{"formula": "BeSnP2", "sg": "I-42d", "case": "holes", "xc": "HSE06+SOC", "absolute Seebeck coefficient S(T = 900 K) at doping level N = 1e+18 cm⁻³ [uV/K]": 650, "absolute Seebeck coefficient S(T = 900 K) at doping level N = 1e+19 cm⁻³ [uV/K]": 453, "absolute Seebeck coefficient S(T = 900 K) at doping level N = 1e+20 cm⁻³ [uV/K]": 264, "absolute Seebeck coefficient S(T = 900 K) at doping level N = 1e+21 cm⁻³ [uV/K]": 109}
{"formula": "Co3AlB", "sg": "Pm-3m", "xc": "r2SCAN", "E_form [eV atom⁻¹]": -0.14}